Calculated properties

compound  symmetry  functional  result
Nb2B3  Cmcm, orthorhombic  PET-OMat-S (machine-learned potential)  volume of the unit cell (Z = 4) 204.5 Å³
PtIrP4  P21/c, monoclinic  r2SCAN  unit cell volume (24 atoms) 372.0 Å³
Ag2Sr2PSb  P-6m2, hexagonal  MACE-MPA-0 (machine-learned potential)  unit cell volume (6 atoms) 157.2 Å³
TaOF2  P4/mmm, tetragonal  r2SCAN  unit cell volume 64.01 Å³; number of formula units Z 1
Nb4N5  I4/m, tetragonal  r2SCAN  volume of the conventional unit cell (Z = 2) 202.5 Å³
Cu2RhSc  P4/mmm, tetragonal  r²SCAN+rVV10  volume of the unit cell (4 atoms) 55.14 Å³
AlCo3Mo2  P63/mmc, hexagonal  PET-OMat-S (machine-learned potential)  cell volume 149.1 Å³; number of atoms in the cell 12
CdBe2STe2  C222  PBEsol  conventional cell volume 247.8 Å³; number of formula units Z 2
Ni4Sc3Ge4  Immm, orthorhombic  r2SCAN  unit cell volume (22 atoms) 328.7 Å³
CdZn3Te4  Amm2, orthorhombic  SOGGA11  conventional cell volume 547.9 Å³; number of atoms in the cell 16; volume per atom 34.25 Å³
WSiC2  R3m, rhombohedral  PBEsol  unit cell volume (hexagonal axes) 138.1 Å³; number of formula units Z 3
RbIrTe2  P63/mmc  vdW-DF3-opt2  unit-cell volume 235.2 Å³; number of formula units Z 2; volume per atom 29.40 Å³
Ni6BSi2  P-62m, hexagonal  PBE  unit cell volume (9 atoms) 93.04 Å³
Al5Co4Ti  P4/mmm, tetragonal  r2SCAN  volume of the unit cell (10 atoms) 122.9 Å³
Sn2FeMn5  Amm2, orthorhombic  PBEsol  unit-cell volume 210.5 Å³; number of formula units Z 2
AlGa3N2As2  P3m1, trigonal  PBEsol  unit cell volume 130.5 Å³; number of formula units Z 1
FeYB  P4/nmm, tetragonal  MACE-MPA-0 (machine-learned potential)  cell volume V (6 atoms) 96.87 Å³
TaSiC2  R3m, rhombohedral  PBE  unit cell volume (hexagonal axes) 149.4 Å³; number of atoms in the cell 12
Sn4CuCo2  C2/m, monoclinic  MACE-MPA-0 (machine-learned potential)  cell volume 264.4 Å³; number of atoms in the cell 14
MnCo2Ge  Fm-3m, cubic  PET-OMat-S (machine-learned potential)  unit-cell volume 188.7 Å³; number of formula units Z 4
Ti2In2MnS6  C2/m, monoclinic  r2SCAN  unit cell volume 474.5 Å³; number of formula units Z 2
chalcopyrite magnesium silicon arsenide  -  r2SCAN  unit cell volume 374.2 Å³; number of formula units Z 4
MoMg3  Cmcm, orthorhombic  r2SCAN  cell volume (Z = 4) 303.0 Å³; volume per atom 18.94 Å³
Co3FeTi12  C2/m, monoclinic  MACE-MPA-0 (machine-learned potential)  cell volume (32 atoms) 472.5 Å³